Calculated properties

MgSc$_{2}$O [R3m] by HSE06 hybrid DFT → cell volume V (hexagonal axes, 12 atoms) 208.1 Å³, volume per atom 17.34 Å³
Sc$_{3}$Ni [Immm] by optB88-vdW → cell volume V (Z = 2) 154.7 Å³, volume per atom 19.34 Å³